LiTl2CrF6 [Fm-3m]
functional: r²SCAN+U
magnetisation: 0.25 T

Ag2GeSn [P4/mmm]
functional: PBEsol
density of states within about 0.2 eV of the Fermi level: 0.352 states/eV per atom
shear modulus (Hill average): 8.92 GPa
Young's modulus (Hill average): 25.87 GPa
elastic constant C11: 100.7 GPa
elastic constant C12: 80.19 GPa
elastic constant C13: 76.62 GPa

monoclinic UBi$_{2}$Tl$_{3}$Te$_{6}$ [C2/m]
functional: r²SCAN+rVV10
formation energy: -0.50 eV per atom

rhombohedral MgZnTeSe [R3m], N$_{Te}$ defect, in the growth that favours it most
functional: r²SCAN+rVV10 with HSE06 band edges
formation energy with Fermi level in mid gap: 1.67 eV

tetragonal NaAcOCl$_{2}$ [P4/nmm]
functional: r²SCAN
calculated least direct gap with spin-orbit coupling: 4.96 eV

MgCdSn2Sb4 [I-4]
functional: r²SCAN
lowest optical phonon at the zone centre (negative if imaginary): 40.11 cm⁻¹

rhombohedral Cu$_{2}$MgRh$_{4}$S$_{8}$ [R-3m]
functional: r²SCAN
hole mass (in the ab plane): 1.5 m_e
hole mass (along c): 6.4 m_e

monoclinic Y$_{2}$PtSi$_{2}$ [C2/m]
functional: r²SCAN
elastic constant (C11): 201 GPa
elastic constant (C12): 81.7 GPa
elastic constant (C13): 62.0 GPa
elastic constant (C22): 203 GPa
elastic constant (C23): 62.1 GPa
elastic constant (C33): 190 GPa